Task: estimate the MACE-MPA-0 (machine-learned potential) result for Sc3PTe2 [C2/c, #15].
Answer: volume 23.3 Å3/atom